CuMn(SeO4)2 [C2/m] by r²SCAN+U => unit-cell volume 308.9 Å³, number of atoms in the cell 24
KHgF2 [I4/mmm, No. 139] by DFT (r2SCAN) => unit-cell volume 290.4 Å³, number of atoms in the cell 16, volume per atom 18.15 Å³
Co3NiFe4 [Im-3m, No. 229] by MACE-MPA-0 (machine-learned potential) => unit-cell volume 186.7 Å³, number of atoms in the cell 16
cubic LaAlO3 by MACE-MPA-0 (machine-learned potential) => unit-cell volume (Z = 1) 55.51 Å³, volume per atom 11.10 Å³
ordered Sn0.25Si0.75O2 [Cmmm, No. 65] by rigid-ion Morse (force field) => unit-cell volume (24 atoms) 220.6 Å³, volume per atom 9.190 Å³
InTe2 [P63/mmc] by rVV10 => unit-cell volume (Z = 2) 193.9 Å³
Al5N2As3 [R3m, No. 160] by DFT-PBEsol => unit-cell volume (hexagonal axes) 519.5 Å³, number of formula units Z 3
BaMg6Au3 [P21/m] by DFT (r2SCAN) => unit-cell volume 470.0 Å³, number of formula units Z 2